Simulation summary

Formula & Symmetry & Functional & Result \\
\hline
Sr2FeCuO4 & C2/m & HSE & volume of the unit cell (32 atoms) 488.4 Å³ \\
intermetallic YIrGa₄ & Cmcm, #63 & r²SCAN & unit-cell volume (24 atoms) 430.3 Å³ \\
Sc3N2 & P-3m1 & LDA & unit cell volume 67.12 Å³; number of atoms in the cell 5 \\
ZrIrAs & P-6m2 & PET-MAD-S 1.6 (machine-learned potential) & unit-cell volume (Z = 1) 50.57 Å³ \\